Simulation summary

r2SCAN + SOC predicts that monoclinic WFe3Ir4 intermetallic (space group C2/m) has a spin-only magnetisation of 0.33 T.

r2SCAN + SOC gives orthorhombic TaV3Mn4 intermetallic (space group Pmmm) a spin-only magnetisation of 0.17 T.